First-principles data

| crystal | symmetry | case | theory | result | experiment |
|---|---|---|---|---|---|
| AuGaSn3 | C2/c | - | DFT (r2SCAN) | energy above the hull (EAH) 123 meV atom⁻¹; cohesion energy 3.18 eV per atom; DOS(EF) 0.42 per eV per atom; bare electronic specific heat coefficient γ 4.95 mJ/(mol K²); density 8.59 g cm⁻³; formation energy with SOC 0.019 eV per atom | - |
| BaO | P63/mmc | - | DFT-PBEsol | lowest zone-center optical phonon frequency (negative if imaginary) 75.69 cm-1; average linear CTE at room temperature 9.629 10⁻⁶/K; linear thermal expansivity normal to the c-axis at room temperature 5.395 10⁻⁶/K; CTE ∥ c at room temperature 18.10 10⁻⁶/K; Grüneisen constant γ at room temperature 1.136; isobaric heat capacity at room temperature 46.80 J/(mol K) | BaO (Fm-3m): linear thermal expansion coefficient 12.8 10⁻⁶/K, linear thermal expansion coefficient 17.8 10⁻⁶/K (mean), heat capacity 47.78 J/(mol K); BaO (cubic, Fm-3m): linear thermal expansion coefficient 17.8 10⁻⁶/K; BaO (rock salt, Fm-3m): Grüneisen parameter 1.555 (280 K) |
| Ca2MgScS4 | P2/m | - | DFT (r2SCAN) | energy above the hull (EAH) 59 meV atom⁻¹; cohesion energy 4.84 eV per atom; DOS(EF) 0.29 per eV per atom; bare electronic specific heat coefficient γ 5.44 mJ/(mol K²); density 2.87 g cm⁻³ | - |
| NiAl4Sn | P4/mmm | - | PBEsol+DMFT | coefficient of the T-linear term in the electronic heat capacity 4.656 mJ/(mol K²) | - |
| V2Pd6Pt | C2/m | - | DFT (r2SCAN) | energy above the hull (EAH) 26 meV atom⁻¹; cohesion energy 4.69 eV per atom; DOS(EF) 0.87 per eV per atom; bare electronic specific heat coefficient γ 18.54 mJ/(mol K²); density 11.8 g cm⁻³; formation energy with SOC -0.286 eV per atom | - |
| Ni2Ru2Ir5 | P-1 | - | DFT (r2SCAN) | energy above the hull (EAH) 56 meV atom⁻¹; cohesion energy 6.37 eV per atom; DOS(EF) 1.05 per eV per atom; bare electronic specific heat coefficient γ 22.32 mJ/(mol K²); density 17.75 g cm⁻³; formation energy with SOC 0.008 eV per atom | - |
| SrFeRhP2 | I-4m2 | - | PBEsol+DMFT | coefficient of the T-linear term in the electronic heat capacity 6.265 mJ/(mol K²) | - |
| MgScPtCu | F-43m | - | DFT (r2SCAN) | lowest zone-center optical phonon frequency (negative if imaginary) 95.06 cm-1; average linear CTE at room temperature 13.91 10⁻⁶/K; Grüneisen constant γ at room temperature 1.979; isobaric heat capacity at room temperature 97.56 J/(mol K); entropy at 298.15 K 144.08 J/(mol K) | - |
| RbNiBr3 | P63/mmc | - | r2SCAN+U+rVV10 | entropy of lattice vibrations at 50 K 45.5 J/(mol K); entropy of lattice vibrations at 100 K 104.0 J/(mol K); entropy of lattice vibrations at 200 K 181.0 J/(mol K); entropy of lattice vibrations at 298 K 228.5 J/(mol K); entropy of lattice vibrations at 600 K 314.5 J/(mol K); entropy of lattice vibrations at 1000 K 378.0 J/(mol K) | - |
| Fr2In3 | I4/mmm | - | DFT (r2SCAN) | energy above the hull (EAH) 0.0 meV atom⁻¹; DOS(EF) 0.06 per eV per atom; bare electronic specific heat coefficient γ 0.75 mJ/(mol K²); density 6.21 g cm⁻³; formation energy with SOC -0.266 eV per atom | - |
| LaPtAg | Cmcm | - | DFT (r2SCAN) | energy above the hull (EAH) 42 meV atom⁻¹; cohesion energy 4.97 eV per atom; DOS(EF) 0.51 per eV per atom; bare electronic specific heat coefficient γ 3.60 mJ/(mol K²); density 10.44 g cm⁻³; formation energy with SOC -0.780 eV per atom | - |
| Ga5O7(OH) | P63mc | - | DFT (r2SCAN) | molar heat capacity at constant volume at 50 K 24 J/(mol K); molar heat capacity at constant volume at 100 K 83 J/(mol K); molar heat capacity at constant volume at 200 K 185 J/(mol K); molar heat capacity at constant volume at 298 K 246 J/(mol K); molar heat capacity at constant volume at 600 K 311 J/(mol K); molar heat capacity at constant volume at 1000 K 330 J/(mol K) | - |
| UReB4 | Pbam | - | DFT (r2SCAN) | energy above the hull (EAH) 0.0 meV atom⁻¹; DOS(EF) 0.37 per eV per atom; bare electronic specific heat coefficient γ 5.22 mJ/(mol K²); density 12.54 g cm⁻³; formation energy with SOC -0.595 eV per atom | - |
| Zr5Sn3Ge | P63/mcm | - | DFT (r2SCAN) | energy above the hull (EAH) 0.0 meV atom⁻¹; cohesion energy 5.46 eV per atom; DOS(EF) 0.50 per eV per atom; bare electronic specific heat coefficient γ 10.62 mJ/(mol K²); density 7.60 g cm⁻³; formation energy with SOC -0.778 eV per atom | - |
| Y6Bi5Te | C2/m | - | r2SCAN+rVV10 | energy above the hull (EAH) 0.0 meV atom⁻¹; cohesion energy 4.68 eV per atom; DOS(EF) 0.21 per eV per atom; bare electronic specific heat coefficient γ 5.8 mJ/(mol K²); density 7.67 g cm⁻³; formation energy with SOC -1.214 eV per atom | - |
| MnBSi | P21/m | (010) surface, 5.7 Å film | PBEsol+DMFT | coefficient of the T-linear term in the electronic heat capacity 12.063 mJ/(mol K²) | - |
| Y2Sc3Pt2 | C2/m | - | DFT (r2SCAN) | energy above the hull (EAH) 61 meV atom⁻¹; cohesion energy 5.37 eV per atom; DOS(EF) 1.00 per eV per atom; bare electronic specific heat coefficient γ 16.45 mJ/(mol K²); density 7.09 g cm⁻³; formation energy with SOC -0.843 eV per atom | - |
| Ca3P2F4 | Pmm2 | - | a learned potential, harmonic, on a structure that the potential relaxed and DFT didn't | upper edge divided by lower edge of the lowest-frequency gap in the phonon spectrum computed with a machine-learning force field (1 without a gap) 1; vibrational zero-point energy calculated with a machine learning force field 47.0 meV atom⁻¹; harmonic lattice entropy at 298 K from ML force field phonons 212.4 J/(mol K) | - |
| La4Cu3Ag | Pmm2 | - | DFT (r2SCAN) | energy above the hull (EAH) 24 meV atom⁻¹; cohesion energy 3.95 eV per atom; DOS(EF) 0.76 per eV per atom; bare electronic specific heat coefficient γ 14.40 mJ/(mol K²); density 6.83 g cm⁻³ | - |
| Ti4CoCu | P4/mmm | (110) in-plane biaxial strain of -0.5% | PBEsol+DMFT | coefficient of the T-linear term in the electronic heat capacity 13.344 mJ/(mol K²) | - |
| antiperovskite Sc3AlN | - | - | DFT-PBEsol | lowest zone-center optical phonon frequency (negative if imaginary) 222.4 cm-1; average linear CTE at room temperature 7.704 10⁻⁶/K; Grüneisen constant γ at room temperature 1.264; isobaric heat capacity at room temperature 108.70 J/(mol K); entropy at 298.15 K 111.50 J/(mol K) | - |
| Pd3Te4 | C2/m | - | DFT (r2SCAN) | energy above the hull (EAH) 12 meV atom⁻¹; cohesion energy 3.40 eV per atom; DOS(EF) 0.44 per eV per atom; bare electronic specific heat coefficient γ 7.21 mJ/(mol K²); density 8.33 g cm⁻³; formation energy with SOC -0.338 eV per atom | - |
| CoSn2 | I4/mcm | ε_[001] = -2.25%, uniaxial | PBEsol+DMFT | coefficient of the T-linear term in the electronic heat capacity 4.545 mJ/(mol K²) | - |
| HfNi5 | F-43m | - | DFT (r2SCAN) | specific heat c at room temperature 0.306 J g⁻¹ K⁻¹; electronic heat capacity 3.6 J/(mol K) | - |